Computed values

## LaThN2Cl (P3m1), temperature: 300
r2SCAN meta-GGA results
four-phonon (4ph) share of scattering among the phonons responsible for heat transport at room temperature from the Peierls–Boltzmann equation in r2SCAN: 8 %
phonon mean free path at 50% cumulative lattice thermal conductivity at room temperature (BTE, r2SCAN): 31.6 nm